Computed values

[DFT (PBEsol)] Zr₄PtGa (space group I422, tetragonal): volume of the conventional unit cell (Z = 2) = 235.9 Å³